Calculated properties

| crystal | symmetry | theory | magnetic moment per atom [μB/atom] |
|---|---|---|---|
| Nb3Te | Pm-3n | r²SCAN+rVV10 | 0.00 |
| PuCuPO | P4/nmm | r2SCAN meta-GGA | 1.05 |
| Be2Cu2GeO5 | Cmc2_1 | r2SCAN meta-GGA | 0.00 |
| LiCrPO5H | P-1 | r²SCAN+U | 0.33 |